Q: What does PBEsol give for Si: silicon with 1 As added and 2 Si removed, structure 07a141?
A: The energy change from the start is -0.68 eV.